Calculated properties

DFT (r2SCAN) gives O 1s in periclase (MgO) (reference: IrO2, in space group 136) a binding energy from the valence band top of 528.31 eV, a binding energy shift of -1.69 eV, an initial state part of the shift of -4.25 eV and a screening part of the shift of 2.56 eV.
hybrid DFT (HSE06) gives O 1s in Al4BaO7 (space group #62) a binding energy from the valence band top of 527.00 eV.
DFT (r2SCAN) predicts that As 3d in ordered AlSb0.125As0.875 (space group #216) (reference: arsenic, in space group 166) has a binding energy from the valence band top of 40.13 eV, a binding energy shift of -1.57 eV, an initial state part of the shift of -2.12 eV and a screening part of the shift of 0.56 eV.
DFT (r2SCAN) predicts that Rh 3d in RhCuF6 (space group #148) (reference: rhodium, in space group 225) has a binding energy from the valence band top of 308.40 eV, a binding energy shift of 1.20 eV, an initial state part of the shift of 0.53 eV and a screening part of the shift of 0.67 eV.